r²SCAN gives Cu3Ge [P63/mmc] a cell volume (Z = 2) of 99.04 Å³.
PET-OMat-S (machine-learned potential) predicts that InAl2P3 [I-4m2] has a cell volume of 270.6 Å³, a number of atoms in the cell of 12 and a volume per atom of 22.55 Å³.
PET-OMat-S (machine-learned potential) gives Mo2Ni2Si3Ge [P4mm] a cell volume of 105.4 Å³ and a number of atoms in the cell of 8.
r²SCAN predicts that Ta8KB2Te8 [Cm] has a cell volume (38 atoms) of 1026 Å³ and a volume per atom of 26.99 Å³.
HSE06+D3 gives Y2SeSCl2 [Pmm2] a cell volume (Z = 1) of 169.2 Å³.
GGA-PBEsol gives Al3Ga4N7 [R3m] a cell volume (hexagonal axes) of 461.4 Å³ and a number of atoms in the cell of 42.
r²SCAN gives MgRaAsH [P3m1] a cell volume of 96.32 Å³, a number of formula units Z of 1 and a volume per atom of 24.08 Å³.
r2SCAN+rVV10 gives C8H6Br4 [P-1] a cell volume (Z = 1) of 257.9 Å³.